First-principles data

* orthorhombic AsO₂ (#62): rev-vdW-DF2 unit cell volume 329.1 Å³, number of formula units Z 8
* orthorhombic TiInSi (#63): DFT (PBEsol) unit cell volume (12 atoms) 204.5 Å³
* cubic Pd (#225): DFT (PBE) unit cell volume (4 atoms) 61.51 Å³
* tetragonal CoCu₂ (#139): DFT (PBEsol) unit cell volume 66.68 Å³, number of atoms in the cell 6, volume per atom 11.11 Å³
* cubic Co₃InC (#221): DFT (LDA) unit cell volume 52.72 Å³, number of formula units Z 1
* monoclinic YZrSn₂ (#6): PET-MAD-S 1.6 (machine-learned potential) unit cell volume 100.8 Å³, number of formula units Z 1
* K2Li2SeTe (P4mm): hybrid DFT (HSE06) unit cell volume 163.2 Å³, number of atoms in the cell 6, volume per atom 27.19 Å³
* cubic KNa₃H₄ (#221): PBEsol+D3 unit cell volume 126.6 Å³, number of formula units Z 1
* tetragonal RuCuAl₂ (#123): WC unit cell volume (Z = 1) 52.86 Å³
* monoclinic Hg₃Zn₃Se₄Te₂ (#8): r2SCANh unit cell volume 667.3 Å³, number of formula units Z 2, volume per atom 27.80 Å³
* Li (P63/mmc): vdW-DF-C09 unit cell volume 40.65 Å³, number of atoms in the cell 2, volume per atom 20.32 Å³
* rhombohedral Sr₃Y₄O₉ (#146): DFT (r2SCAN) unit cell volume (hexagonal axes) 775.6 Å³, number of formula units Z 3